According to PET-MAD-S 1.6 (machine-learned potential), B2 AuMg [Pm-3m] has a conventional cell volume of 35.24 Å³, a number of atoms in the cell of 2 and a volume per atom of 17.62 Å³.

According to HSE06, FeMnPt4Ni4 [P4mm] (remark: not the ground state) has a volume of the unit cell (10 atoms) of 135.6 Å³.